DFT results

[r²SCAN+rVV10] RbNiO2 (Cmcm) (remark: the magnetic order is undecided): total magnetic moment = 0.00 μB per formula unit
[r2SCAN] Nb33B6N14 (P321): total magnetic moment = 0.00 μB per formula unit
[r²SCANh] Mg2AsN3 (Cmc21): total magnetic moment = 0.00 μB per formula unit
[r²SCAN+rVV10] AgIn3P2Se2 (P-4m2): total magnetic moment = 0.00 μB per formula unit
[r²SCAN+rVV10] ThTe2 (thorium ditelluride) (Pnma): total magnetic moment = 0.00 μB per formula unit
[PBE] NiMo3Te4 (P-1): total magnetic moment = 0.00 μB per formula unit
[r²SCAN+rVV10] AlO(NO3) (Cmme): total magnetic moment = 0.00 μB per formula unit
[r²SCAN+rVV10] Mn2FePdNi2 (P4mm) (remark: another spin order may be lower): total magnetic moment = 12.89 μB per formula unit
[r2SCAN] tau-boride Ni20Al3B6: total magnetic moment = 0.00 μB per formula unit
[PBEsol] LiMnCl3 (R-3) (remark: other calculations of this phase find no net moment): total magnetic moment = 5.0 μB per formula unit
[r²SCAN+U] Gd3CuO6 (P-1): total magnetic moment = 0.00 μB per formula unit
[WC] NbVO4 (Cmmm) (remark: other calculations of this phase find no net moment): total magnetic moment = 1.97 μB per formula unit
[r2SCAN] Cs3Rb2PuO6 (C2/m): total magnetic moment = 1.00 μB per formula unit
[r²SCAN+rVV10] LiPaO3 (C2221): total magnetic moment = 0.00 μB per formula unit
[rev-vdW-DF2] Pr5Bi4Te (I4/m) (remark: 4f moments left out): total magnetic moment = 0.00 μB per formula unit
[optB86b-vdW] AgMgInCl6 (P312): total magnetic moment = 0.00 μB per formula unit
[r2SCAN] ScTi2Mn (P4/nmm) (remark: the magnetic order is undecided): total magnetic moment = 2.17 μB per formula unit
[r2SCAN] Sr2CaO3 (Fddd): total magnetic moment = 0.00 μB per formula unit
[r²SCAN+U] K3MgV2F9 (P-3m1): total magnetic moment = 0.00 μB per formula unit
[r²SCAN+rVV10] Al2O2Se (Cmc21): total magnetic moment = 0.00 μB per formula unit
[r²SCAN+rVV10] RbTlTe3 (Cm): total magnetic moment = 0.00 μB per formula unit
[r²SCAN+rVV10] Si2BO4N (P63/m): total magnetic moment = 0.00 μB per formula unit
[PBEsol] CuV2Se4 (Fd-3m): total magnetic moment = 3.02 μB per formula unit
[r2SCAN] Pt8Pb (P-31m): total magnetic moment = 0.00 μB per formula unit